Sr2InTaO6 (C2/m), neutral Sr vacancy, Sr-rich | DFT-r2SCAN | change in net magnetic moment 0.0 Bohr magnetons
1T-ZrS₂, neutral Zr vacancy (V_{Zr}), Zr-rich conditions | r²SCAN+rVV10 | change in net magnetic moment 0.0 Bohr magnetons
Be₂GeSiP₄ (I4̄), neutral Ge vacancy (V_{Ge}), Ge-rich conditions | DFT-r2SCAN (remark: ends as P on Ge's site beside a vacancy of P) | change in net magnetic moment 0.0 Bohr magnetons